* monoclinic Y₅Te₅S₂ (space group C2/m): r2SCAN+rVV10 mean interband ε2 from 800 to 2500 nm 3.7
* monoclinic Ba₃Ga₂Al₄ (space group C2/m): DFT-r2SCAN mean interband ε2 from 800 to 2500 nm 21
* hexagonal Hf₄InC₂S (space group P6̄m2): DFT-r2SCAN mean interband ε2 from 800 to 2500 nm 32
* ScHfGe2 (space group Amm2): DFT-r2SCAN mean interband ε2 from 800 to 2500 nm 24
* orthorhombic CoPd (space group Pmma): DFT-r2SCAN mean interband ε2 from 800 to 2500 nm 38
* tetragonal ThAsTe (space group P4/nmm): r2SCAN+rVV10 mean interband ε2 from 800 to 2500 nm 3.3
* YHfRu2 (space group P4/mmm): DFT-r2SCAN mean interband ε2 from 800 to 2500 nm 13
* MgRuB2 (space group Pnma): DFT-r2SCAN mean interband ε2 from 800 to 2500 nm 43
* PtAg2Au (space group C2/m): DFT-r2SCAN mean interband ε2 from 800 to 2500 nm 16
* orthorhombic MgRuB (space group Fddd): DFT-r2SCAN mean interband ε2 from 800 to 2500 nm 25
* SrLa2Sn2 (space group P4/mbm): DFT-r2SCAN mean interband ε2 from 800 to 2500 nm 17
* monoclinic Cu₂CoTe₃ (space group C2/m): DFT-r2SCAN mean interband ε2 from 800 to 2500 nm 24
* monoclinic Pd₃PtSb (space group C2/m): DFT-r2SCAN mean interband ε2 from 800 to 2500 nm 44
* orthorhombic BaNi₂P₄ (space group Fddd): DFT-r2SCAN mean interband ε2 from 800 to 2500 nm 21
* orthorhombic ScTiNi (space group Pnma): DFT-r2SCAN mean interband ε2 from 800 to 2500 nm 31
* orthorhombic Sc₂NiP (space group Amm2): DFT-r2SCAN mean interband ε2 from 800 to 2500 nm 22
* BaRh2SnP (space group I4mm): DFT-r2SCAN mean interband ε2 from 800 to 2500 nm 20
* Nb2Co2Pd (space group P4/mbm): DFT-r2SCAN mean interband ε2 from 800 to 2500 nm 44
* hexagonal ZrRh₆Si₄ (space group P6̄m2): DFT-r2SCAN mean interband ε2 from 800 to 2500 nm 29
* La4GeBiS2 (space group P2/m): r2SCAN+rVV10 mean interband ε2 from 800 to 2500 nm 5.9
* SrYNi2Si4 (space group Amm2): DFT-r2SCAN mean interband ε2 from 800 to 2500 nm 22
* NaLi5Sn4 (space group R3m): DFT-r2SCAN mean interband ε2 from 800 to 2500 nm 25
* tetragonal TiCoNiGe (space group I4̄m2): DFT-r2SCAN mean interband ε2 from 800 to 2500 nm 22
* tetragonal CaMg₃Pd₄ (space group P4/mmm): DFT-r2SCAN mean interband ε2 from 800 to 2500 nm 38
* hexagonal YVB₄ (space group P6/mmm): DFT-r2SCAN mean interband ε2 from 800 to 2500 nm 33
* tetragonal Ta₂VMn₃ (space group P4/mmm): DFT-r2SCAN mean interband ε2 from 800 to 2500 nm 19
* tetragonal Ag₄AuF (space group P4/mmm): DFT-r2SCAN mean interband ε2 from 800 to 2500 nm 8.1
* orthorhombic Ba₃In₃Al₂ (space group Cmcm): DFT-r2SCAN mean interband ε2 from 800 to 2500 nm 23
* tetragonal Ba₂Al₇Sn (space group P4̄m2): DFT-r2SCAN mean interband ε2 from 800 to 2500 nm 25
* monoclinic Hf₃Pt₂Al₄ (space group C2/m): DFT-r2SCAN mean interband ε2 from 800 to 2500 nm 34
* trigonal Sc₂Mg₃Cu₄ (space group P3̄m1): DFT-r2SCAN mean interband ε2 from 800 to 2500 nm 33
* W3Si4 (space group I4/mmm): DFT-r2SCAN mean interband ε2 from 800 to 2500 nm 21